First-principles data

tetragonal Ba3ZrS5 (space group I4/mcm) | r2SCAN+rVV10 | shear modulus: 24.2 GPa | Young's modulus: 60.8 GPa | Poisson ratio: 0.26 | density: 4.29 g/cm³ | hydrostatic bulk modulus: 40.9 GPa | universal anisotropy index: 0.23
monoclinic HoHP4O12 (space group P21/c) | r²SCAN | shear modulus: 31.4 GPa | Young's modulus: 74.2 GPa | Poisson ratio: 0.18 | density: 3.50 g/cm³ | hydrostatic bulk modulus: 37.0 GPa | universal anisotropy index: 0.50